According to DFT (PBEsol), Tl2HfBr6 [C2/m, No. 12] has a conventional cell volume of 567.3 Å³ and a number of atoms in the cell of 18.